First-principles data

crystal	symmetry	theory	percentage of the positive CTE contribution offset by negative-Grüneisen modes at 300 K (r2SCAN) [%]	mean linear thermal expansion coefficient at 300 K within the full quasi-harmonic approximation (r2SCAN) [×10⁻⁶ K⁻¹]
Heusler SnZrCo₂	No. 225	r²SCAN	0.00	9.8